DFT results

| compound | space group | system | theory | specific surface energy [J m-2] |
|---|---|---|---|---|
| YGaF6(001) surface | Fm-3m | t_film = 4.1 Å | r2SCAN+D3(BJ)-ATM | 0.85 |
| ordered GaSe0.75S0.25(0001) surface | P3m1 | - | r2SCAN+rVV10 | 0.13 |